Task: estimate the r2SCAN+D4 result for AlOCl (Pca2_1).
Answer: unit cell volume (12 atoms) 222.6 Å³

Task: estimate the N12 result for MgGeBi2 (I-42d).
Answer: cell volume V 552.3 Å³, number of formula units Z 4 and volume per atom 34.52 Å³

Q: What does DFT (PBEsol) give for TiO2 (titanium oxide) (P3_221)?
A: The unit-cell volume is 177.2 Å³ and the number of atoms in the cell is 9.

Q: What does SevenNet-l3i5 (machine-learned potential) give for NaCl-type CeC?
A: The unit-cell volume is 140.1 Å³ and the number of atoms in the cell is 8.

Q: What does DFT (r2SCAN) give for PtGe (platinum germanide) (P4/nmm)?
A: The unit cell volume is 64.21 Å³ and the number of formula units Z is 2.

Task: estimate the DFT (r2SCAN) result for RbNa2BO3 (Pmmn).
Answer: conventional cell volume (14 atoms) 190.5 Å³ and volume per atom 13.61 Å³

Q: What does DFT (r2SCAN) give for the La-Ni-Cu compound La3Ni7Cu2 (C2/m)?
A: The cell volume V is 367.6 Å³, the number of formula units Z is 2 and the volume per atom is 15.31 Å³.

Task: estimate the BEEF-vdW result for TaAu4 (C2/m).
Answer: unit cell volume (10 atoms) 180.9 Å³

Q: What does r2SCAN+SOC give for Sc3MgAg2 (P4/mmm)?
A: The unit cell volume (Z = 1) is 126.2 Å³.

Q: What does SOGGA give for the Mo-Ru-Ni compound MoRu2Ni (P4/mmm)?
A: The unit cell volume (4 atoms) is 51.79 Å³.

Task: estimate the MACE-MPA-0 (machine-learned potential) result for wurtzite MgTe (P63mc).
Answer: volume of the conventional unit cell (4 atoms) 137.9 Å³

Task: estimate the DFT (r2SCAN) result for LaMg4O(BO3)3 (Cm).
Answer: volume of the conventional unit cell 381.2 Å³ and number of atoms in the cell 36

Task: estimate the MACE-MPA-0 (machine-learned potential) result for TaNbO5 (tantalum niobium oxide) (Pmm2).
Answer: unit cell volume (Z = 2) 202.1 Å³

Q: What does DFT (PBE) give for the Rh-Al compound RhAl2 (Fm-3m)?
A: The volume of the conventional unit cell is 202.2 Å³, the number of formula units Z is 4 and the volume per atom is 16.85 Å³.

Q: What does HSE06+D3 give for C7H6N2 (P21)?
A: The unit-cell volume (Z = 2) is 286.2 Å³.

Q: What does DFT (r2SCAN) give for ScPdSn4 (I4/mcm)?
A: The volume of the unit cell (Z = 4) is 559.4 Å³.

Task: estimate the DFT (r2SCAN) result for Cs2YF5 (P4/mmm).
Answer: unit cell volume 202.0 Å³ and number of formula units Z 1

Task: estimate the MACE-MPA-0+D3(BJ) (machine-learned potential) result for CdHg3I2Br6 (Pmm2).
Answer: conventional cell volume (12 atoms) 423.4 Å³

Task: estimate the r2SCAN+rVV10 result for Tl3TaTe4 (thallium tantalum telluride) (I-43m).
Answer: cell volume 569.1 Å³ and number of atoms in the cell 16

Task: estimate the PBE0 result for rutile MnF2.
Answer: unit cell volume 79.44 Å³ and number of atoms in the cell 6

Q: What does DFT (r2SCAN) give for CuZn3O3 (copper zinc oxide) (P4/nmm)?
A: The unit-cell volume is 162.5 Å³ and the number of formula units Z is 2.

Task: estimate the PET-OMat-S (machine-learned potential) result for ordered W0.25Mo0.75 (R-3m).
Answer: cell volume V (hexagonal axes, 12 atoms) 190.7 Å³ and volume per atom 15.89 Å³

Task: estimate the DFT (r2SCAN) result for ordered Sn0.5Si0.5O2 (P321).
Answer: unit cell volume (24 atoms) 463.2 Å³ and volume per atom 19.30 Å³

Task: estimate the DFT (PBEsol) result for Cd4S2SeTe (Pm).
Answer: unit-cell volume 222.8 Å³, number of formula units Z 1 and volume per atom 27.85 Å³